Computed values

r2SCAN+D3(BJ) run on monoclinic GaCl (gallium monochloride) [No. 12], +1.2% shear strain between [100] and [010] finished: energy relative to the unstrained structure = 0.183 meV atom⁻¹, shearing stress (τ) = 0.178 GPa
r2SCAN meta-GGA run on triclinic Hf₂Mn₉Sc [No. 1] finished: modulus of rigidity (G) = 64.6 GPa, Young's modulus = 148 GPa, Poisson's ratio σ = 0.15, ρ = 7.71 g cm⁻³, inverse volume compressibility = 69.4 GPa, universal elastic anisotropy (AU) = 0.11
r2SCAN+rVV10 run on orthorhombic AsCa₃Sb [No. 59] finished: mean Ca Bader volume = 15.8 Å³, mean Sb Bader volume = 56.8 Å³, mean As Bader volume = 43.9 Å³
r2SCAN + SOC run on Sr2MgBiP [Cmc21], electrons (remark: The undoped crystal's own electrons and holes change the coefficient by 10 μV/K or more up to 10¹⁸ per cm³ at 900 K, and the second set's often at heavier doping and lower temperature too. Those values hang on the gap, and on giving electrons and holes the same relaxation time. r2SCAN usually makes a gap too narrow. HSE06 gives these bands a gap of 0.95 eV) finished: thermoelectric power (TEP) at 300 K with doping of 1e+18 per cubic centimetre = -395 μV/K, thermoelectric power (TEP) at 300 K with doping of 1e+19 per cubic centimetre = -205 μV/K, thermoelectric power (TEP) at 300 K with doping of 1e+20 per cubic centimetre = -65 μV/K, thermoelectric power (TEP) at 300 K with doping of 1e+21 per cubic centimetre = -24 μV/K
r2SCAN meta-GGA run on monoclinic ordered CaHf₀.₅Ti₀.₅O₃ [No. 14] finished: distance between the nearest titanium and oxygen atoms = 1.97 angstrom, distance between the nearest hafnium and oxygen atoms = 2.07 angstrom, distance between the nearest calcium and oxygen atoms = 2.33 angstrom
DFT (PBEsol) run on trigonal HfTaZr [No. 156] finished: DOS near EF (about ±0.4 eV) = 1.331 states/eV per atom
PET-MAD-S 1.6 (machine-learned potential) run on orthorhombic ordered In₀.₈₇₅Al₀.₁₂₅P [No. 25] (remark: without LO-TO splitting) finished: highest-frequency Γ mode without LO–TO splitting = 413 1/cm
r2SCAN meta-GGA run on TiNiRuPt [Pmmm] finished: Ti 3d electron count per atom (filled states) = 2.8, centre of gravity of the occupied Ti 3d states with respect to the Fermi energy = -2.57 eV, Ni 3d electron count per atom (filled states) = 8.7, centre of gravity of the occupied Ni 3d states with respect to the Fermi energy = -1.98 eV, Ru 4d electron count per atom (filled states) = 7.4, centre of gravity of the occupied Ru 4d states with respect to the Fermi energy = -2.48 eV